DFT results

| Compound | Symmetry | Functional | Result | experimental value |
|---|---|---|---|---|
| tetragonal Li$_{3}$IrAl$_{2}$ | P4/mmm, tetragonal | r2SCAN | D$_{calc}$ 4.60 g/cc; decomposition energy (negative if stable) 131 meV per atom; cohesive energy per atom 3.56 eV per atom; DOS at the Fermi level 0.28 per eV per atom | - |
| Os3IrB4 | Amm2 | r2SCAN | D$_{calc}$ 16.10 g/cc; cohesive energy per atom 7.28 eV per atom; DOS at the Fermi level 0.218 per eV per atom | - |
| hexagonal SrBeSi | P6$_{3}$/mmc, hexagonal | PBE | D$_{calc}$ 3.21 g/cc; decomposition energy (negative if stable) 47 meV per atom; cohesive energy per atom 3.57 eV per atom; DOS at the Fermi level 0.30 per eV per atom | - |
| cubic NaYOsH$_{6}$ | F$\bar{4}$3m, cubic | r2SCAN | D$_{calc}$ 5.90 g/cc; cohesive energy per atom 3.63 eV per atom | - |
| LaLuBr2F4 | R3m | r²SCAN+D3 | D$_{calc}$ 6.15 g/cc; decomposition energy (negative if stable) 71 meV per atom | - |
| monoclinic MgV$_{4}$O$_{6}$ | C2/m, monoclinic | r²SCAN+rVV10 | D$_{calc}$ 4.94 g/cc; cohesive energy per atom 6.13 eV per atom; DOS at the Fermi level 0.27 per eV per atom | - |
| tetragonal AlGa$_{2}$P$_{2}$As | I$\bar{4}$m2, tetragonal | PBEsol | D$_{calc}$ 3.986 g/cc; mean nearest-neighbour distance 2.382 angstrom; a-axis length 3.909 angstrom; lattice constant c 16.54 angstrom; average nearest-neighbor distance at the 4-coordinate Ga site 2.401 angstrom | - |
| orthorhombic Ba$_{4}$Ni$_{3}$O$_{9}$ | Imm2, orthorhombic | r²SCAN+U | D$_{calc}$ 6.34 g/cc; decomposition energy (negative if stable) 31 meV per atom | - |
| tetragonal LaIrAl$_{2}$As | I4mm, tetragonal | PBE | D$_{calc}$ 7.50 g/cc; decomposition energy (negative if stable) 154 meV per atom; cohesive energy per atom 5.23 eV per atom; DOS at the Fermi level 0.34 per eV per atom | - |
| monoclinic Hg$_{2}$P$_{2}$Se$_{6}$ | C2/c, monoclinic | r2SCAN | D$_{calc}$ 5.77 g/cc; decomposition energy (negative if stable) -27 meV per atom; cohesive energy per atom 2.48 eV per atom | density = 6.2 g/cm³ (monoclinic, calculated from X-ray cell) |
| RbSb2O5F | I41md | r²SCAN+rVV10 | D$_{calc}$ 5.23 g/cc; decomposition energy (negative if stable) -5 meV per atom; cohesive energy per atom 4.29 eV per atom | - |
| cubic KNi$_{2}$F$_{6}$ | Fm$\bar{3}$m, cubic | r²SCAN+U | D$_{calc}$ 3.87 g/cc; decomposition energy (negative if stable) 69 meV per atom; DOS at the Fermi level 0.14 per eV per atom | - |
| monoclinic NiMo$_{2}$O$_{7}$ | P2$_{1}$, monoclinic | r2SCAN | D$_{calc}$ 5.40 g/cc; cohesive energy per atom 5.43 eV per atom | - |
| Ag2MnZrS4 | Pm | r²SCAN+rVV10 | D$_{calc}$ 4.98 g/cc; decomposition energy (negative if stable) 27 meV per atom; cohesive energy per atom 4.48 eV per atom | - |
| double perovskite Sr$_{2}$MnReO$_{6}$ | - | r2SCAN | D$_{calc}$ 6.78 g/cc; cohesive energy per atom 5.64 eV per atom; DOS at the Fermi level 0.20 per eV per atom | - |
| PtSbSe | R3 | r2SCAN | D$_{calc}$ 10.08 g/cc; decomposition energy (negative if stable) 31 meV per atom; cohesive energy per atom 4.05 eV per atom; DOS at the Fermi level 0.52 per eV per atom | - |